{"formula": "AuAsO4", "sg": "C2/c", "case": "O 1s core electrons, reference: IrO2, in space group 136", "xc": "r2SCAN", "binding energy from the valence band top [eV]": 529.36, "binding energy shift [eV]": -0.64, "initial state part of the shift [eV]": -2.20, "screening part of the shift [eV]": 1.56}
{"formula": "Ca12Al14O33", "sg": "I-4", "xc": "revPBE+D3", "remark": "the highest of several in any direction", "LO phonon at Γ [cm⁻¹]": 911}
{"formula": "Ni2Pt", "sg": "I4_1/amd", "xc": "r2SCAN", "states at Fermi level with spin-orbit coupling [per eV per atom]": 1.22, "cohesive energy with spin-orbit coupling [eV/atom]": 4.85}
{"formula": "higher manganese silicide Mn4Si7", "xc": "TM", "remark": "doubtful: the cell isn't fully relaxed", "mean electron effective mass [m_e]": 1.91}